DFT results

When orthorhombic Si3Y2 (Cmcm) is calculated with r2SCAN, the reflectance (450 nm) is 47 %, the reflectance (550 nm) is 57 %, the reflectance (633 nm) is 59 % and the reflectance (650 nm) is 60 %.
When orthorhombic AlAu2BaSe4 (I222) is calculated with r²SCAN+rVV10, the reflectance (450 nm) is 24 %, the reflectance (550 nm) is 23 %, the reflectance (633 nm) is 19 % and the reflectance (650 nm) is 19 %.
When monoclinic C6Nb5Ti (C2/m) is calculated with r2SCAN, the reflectance (450 nm) is 35 %, the reflectance (550 nm) is 37 %, the reflectance (633 nm) is 40 % and the reflectance (650 nm) is 41 %.
We ran r2SCAN on Ta5Nb4Ir (P4/mmm) and found that its reflectance (450 nm) is 49 %, its reflectance (550 nm) is 58 %, its reflectance (633 nm) is 65 % and its reflectance (650 nm) is 66 %.
When hexagonal RhRu3 (P63/mmc) is calculated with r2SCAN, the reflectance (450 nm) is 73 %, the reflectance (550 nm) is 73 %, the reflectance (633 nm) is 69 % and the reflectance (650 nm) is 69 %.
When monoclinic Au2Sn7Sr3 (P2/m) is calculated with r2SCAN, the reflectance (450 nm) is 54 %, the reflectance (550 nm) is 59 %, the reflectance (633 nm) is 63 % and the reflectance (650 nm) is 64 %.
We ran r2SCAN on tetragonal As4Ir3La2Pd (P-4m2) and found that its reflectance (450 nm) is 41 %, its reflectance (550 nm) is 38 %, its reflectance (633 nm) is 41 % and its reflectance (650 nm) is 43 %.
We ran r2SCAN on tetragonal AgSn4Sr2Zn3 (P-4m2) and found that its reflectance (450 nm) is 56 %, its reflectance (550 nm) is 51 %, its reflectance (633 nm) is 51 % and its reflectance (650 nm) is 50 %.
When orthorhombic Pt2Sc5 (Ibam) is calculated with r2SCAN, the reflectance (450 nm) is 41 %, the reflectance (550 nm) is 46 %, the reflectance (633 nm) is 51 % and the reflectance (650 nm) is 51 %.
We ran r2SCAN on tetragonal Ca2Ge4Pt3Ru (P-4m2) and found that its reflectance (450 nm) is 50 %, its reflectance (550 nm) is 59 %, its reflectance (633 nm) is 58 % and its reflectance (650 nm) is 58 %.
We ran r²SCAN+U on tetragonal CrO4Ru (I41md) and found that its reflectance (450 nm) is 22 %, its reflectance (550 nm) is 23 %, its reflectance (633 nm) is 31 % and its reflectance (650 nm) is 33 %.